Simulation summary

Mg2Al3B10 (space group P6/mmm)
functional: r²SCAN
magnetic moment: 0.00 μB per formula unit

BaF2 (space group P4/nmm)
functional: PBE0
magnetic moment: 0.00 μB per formula unit

MnPt7Si2 (space group I4/mmm)
functional: LDA
remark: not the ground state
magnetic moment: 4.19 μB per formula unit

La2NiS4 (space group I4/mmm)
functional: r²SCAN
remark: another spin order may be lower
magnetic moment: 1.06 μB per formula unit

Mg5VO6 (space group C2/m)
functional: PBEsol
remark: other calculations of this phase find no net moment
magnetic moment: 3.0 μB per formula unit

HgZnSeS (space group R3m)
functional: HSE06
magnetic moment: 0.00 μB per formula unit

CrS (space group P63/mmc)
functional: r²SCAN
remark: not the ground state
magnetic moment: 3.98 μB per formula unit

Li2Cu3 (space group P-1)
functional: r2SCAN+rVV10
magnetic moment: 0.00 μB per formula unit

Cd2Mn2SeTe3 (space group P3m1)
functional: PBE
remark: another spin order may be lower
magnetic moment: 9.72 μB per formula unit

CsAcSiO4 (space group P212121)
functional: r²SCAN
magnetic moment: 0.00 μB per formula unit

SrLaMnAlO6 (space group F-43m)
functional: r2SCAN+rVV10
magnetic moment: 0.00 μB per formula unit

NiCoPt6 (space group P4mm)
functional: PBEsol
remark: not the ground state
magnetic moment: 0.00 μB per formula unit

Sc2CuSi2 (space group C2/m)
functional: r²SCAN
remark: the magnetic order is undecided
magnetic moment: 0.42 μB per formula unit

In3Al8Sb12As (space group P1)
functional: HSEsol
magnetic moment: 0.00 μB per formula unit

InAlF4 (space group Pnma)
functional: r²SCAN
magnetic moment: 0.00 μB per formula unit

KAg2Au3 (space group Cmmm)
functional: LDA
magnetic moment: 0.00 μB per formula unit

GdAg3P2S8 (space group C2/c)
functional: r²SCAN
magnetic moment: 7.0 μB per formula unit

CaCr2O6 (space group C2/m)
functional: r2SCAN+U
magnetic moment: 2.00 μB per formula unit

MnN (space group I-4m2)
functional: LAK
magnetic moment: 0.00 μB per formula unit

gamma-Ni2SiO4
functional: revPBE+D3
remark: D3 may have made this false; in its own antiferromagnetic order
magnetic moment: 0.00 μB per formula unit

chi-WCo3
functional: PBE
remark: other calculations of this phase find no net moment
magnetic moment: 0.89 μB per formula unit

η-Mo6Co6C
functional: r²SCAN
magnetic moment: 9.52 μB per formula unit

Li6Mg2SnSe6 (space group R-3)
functional: r²SCAN
magnetic moment: 0.00 μB per formula unit

LaPt2Be (space group P6222)
functional: r²SCAN
magnetic moment: 0.00 μB per formula unit

Nd6IrO12 (space group R-3)
functional: HSE06
remark: doubtful; other calculations of this phase find no net moment
magnetic moment: 15.00 μB per formula unit

BeZnGe2Sb4 (space group I-42m)
functional: HSE06
magnetic moment: 0.00 μB per formula unit

Ti4NbCo5 (space group P4/mmm)
functional: r2SCAN+rVV10
magnetic moment: 5.45 μB per formula unit

MgV2Ir3 (space group P4/mmm)
functional: r²SCAN
magnetic moment: 0.00 μB per formula unit

TaRuTe2 (space group P2/c)
functional: r²SCAN
remark: the magnetic order is undecided
magnetic moment: 0.00 μB per formula unit

Sc3HfN4 (space group Cmmm)
functional: r²SCAN
magnetic moment: 0.00 μB per formula unit

V2SiO4 (space group Fd-3m)
functional: r2SCAN+U
magnetic moment: 0.00 μB per formula unit

LaMg2Ga4 (space group Immm)
functional: r²SCAN
magnetic moment: 0.00 μB per formula unit